{"formula": "amorphous Ge33Te39Se28", "xc": "r2SCAN+rVV10", "remark": "a learned potential made the glass", "mass density [g/cm3]": 4.99}
{"formula": "3R-GaCuO2", "xc": "r2SCAN", "ρ [g/cm3]": 6.30, "energy above the convex hull of competing phases [meV per atom]": -12, "cohesion energy [eV per atom]": 4.61, "measured": "density 6.034 g/cm³ (X-ray)"}